Computed values

At the r²SCAN level, BiSbSe3 (space group R3m, rhombohedral) (remark: doubtful: the gap is so narrow that the bands may be crossed or inverted) shows a calculated bandgap of 0.14 eV. According to HSEsol, K2NaCu3P2 (space group R3m) has a calculated bandgap of 1.67 eV. According to r²SCAN, Lu2MnPt2 (space group C2/c, monoclinic) has a highest magnetic moment on any atom of 3.93 μB, a Js of 0.00 T, a magnitude of the spin polarization at the Fermi level of 0.0 % and a min(E_non-FM) − EFM of -62.4 meV per magnetic atom. At the r²SCAN level, Hf3Co2IrSn3 (space group P-62m, hexagonal) shows a modulus of elasticity in shear of 78 GPa and a modulus of elasticity of 200 GPa.